PuSc₂YO₈ (Cmmm)
functional: r2SCAN
distance to the next valence band of its spin: 0.03 eV

ScCu₂GdO₄ (P3̄m1)
functional: r2SCAN
distance to the next valence band of its spin: 0.00 eV

NaGdTeS (R3m)
functional: r2SCAN+rVV10
distance to the next valence band of its spin: 0.00 eV

PuBa₄S₆ (R3̄c)
functional: r2SCAN+rVV10
distance to the next valence band of its spin: 0.12 eV

Pb2CuPuO8 (C2/m)
functional: r2SCAN
distance to the next valence band of its spin: 0.08 eV

Ti₂MgO₄ (P1)
functional: r2SCAN+U
distance to the next valence band of its spin: 0.13 eV

OsCe₃I₃ (P2₁/m)
functional: r2SCAN+rVV10
distance to the next valence band of its spin: 0.00 eV

KHgCrCl6 (P-31c)
functional: r2SCAN+U+rVV10
distance to the next valence band of its spin: 0.00 eV

Mn₃PS₈ (R3̄m)
functional: r2SCAN+rVV10
distance to the next valence band of its spin: 0.62 eV

Li2FeTeO6 (P1)
functional: r2SCAN+U
distance to the next valence band of its spin: 0.09 eV

InCu₆NaO₈ (Pm3̄)
functional: r2SCAN
distance to the next valence band of its spin: 0.09 eV

LiCaCoF6 (C2/c)
functional: r2SCAN+U
distance to the next valence band of its spin: 0.08 eV